First-principles data

CaWO4 (space group C2/c) by r2SCAN meta-GGA => calculated widest gap in the density of states around EF 4.488 eV, calculated energy separation between the highest filled and lowest empty states 4.488 eV
ZnSn(BO3)2 (space group R-3), absolute temperature 600 K by r2SCAN meta-GGA => lattice thermal conductivity κL 4.9 W m-1 K-1, isotopically pure κph 5.1 W m-1 K-1, κ_lat (grain size 100 nm) 3.9 W m-1 K-1, lattice thermal diffusivity (D_lat) 1.4 mm²/s, volumetric heat capacity at constant volume 3.63 MJ/(m³ K), heat-capacity-weighted phonon–phonon linewidth in per cent of frequency 2.5
hexagonal Ge2Sb2Te5 (space group P-3m1) by r2SCAN + spin-orbit coupling (remark: The undoped crystal's own electrons and holes change the coefficient by 10 μV/K or more up to 10¹⁹ per cm³ at 300 K, up to 10²⁰ at 600 K and up to 10²⁰ at 900 K, and the second set's often at heavier doping and lower temperature too. Those values, of which some even have their sign reversed, hang on the gap, and on giving electrons and holes the same relaxation time. r2SCAN usually makes a gap too narrow. HSE06 gives these bands a gap of 0.09 eV) => undoped electrical conductivity over relaxation time at 300 K 2.4 ×10¹⁸ per Ω m s, undoped electrical conductivity over relaxation time at 600 K 8.9 ×10¹⁸ per Ω m s, undoped electrical conductivity over relaxation time at 900 K 15 ×10¹⁸ per Ω m s
Sc3Pt2 (space group P-3m1) by r2SCAN meta-GGA => formation enthalpy -1.16 eV per atom
Y2Pt9Bi (space group P4/mmm) by r2SCAN meta-GGA => bare Drude plasma energy 3.06 eV, smallest principal Drude plasma energy ħω_p 2.86 eV, lowest plasmon frequency 12.77 eV, percentage of solar radiation absorbed by an opaque slab 43 %, T_lum (film thickness 10 nm) 16 %, hyperbolic spectral bandwidth Δ(ħω) 0.00 eV
K2PdSe2 (space group Immm), n-type carriers by HSE06 + spin-orbit coupling => maximum S²σ/τ at 300 K 24 ×10¹⁰ W/(m K² s), maximum S²σ/τ at 600 K 48 ×10¹⁰ W/(m K² s), maximum S²σ/τ at 900 K 70 ×10¹⁰ W/(m K² s)
Ni2Si (space group P-62m) by DFT (PBEsol) (remark: doubtful: the average over energy may be far from the value at the Fermi level itself, and can even change the other way) => density of states within about 0.4 eV of the Fermi energy 0.440 states/eV per atom
La4Ti5Te3O24 (space group P1) by r2SCAN shifted to the HSE06 gap => real part of the refractive index at 589 nm with the electric field 33° off the b axis 2.07, refractive index n at 33° from [100] (λ = 589 nm) 2.18, refractive index at 589 nm for light polarized nearly perpendicular to the ab plane 2.20
NiSiO3 (space group C2/c) by PBEsol+SOC => magnetization M 0.40 Bohr magnetons per atom
Fe2Co13 (space group I4/mmm) by r2SCAN meta-GGA => density 8.76 g/cm³, crystal binding energy relative to isolated atoms 4.78 eV per atom, total density of states (TDOS) at EF 0.76 per eV per atom
LiTaO3 (space group Pnma), N(O) center, 8d site (0.2, 0.6, 0.71), growth conditions most favorable to the defect by r2SCAN with HSE06 band edges => ΔEf(q = +3) with the Fermi energy at the VBM -2.34 eV, ΔEf(q = +2) with the Fermi energy at the VBM -0.74 eV, ΔEf(q = 0) with the Fermi energy at the VBM 2.47 eV, ΔEf(q = -1) with the Fermi energy at the VBM 4.28 eV
Sc6Pt5Al (space group P2/m) by r2SCAN meta-GGA => N(EF) with SOC 0.54 per eV per atom, atomization energy per atom with SOC 5.61 eV per atom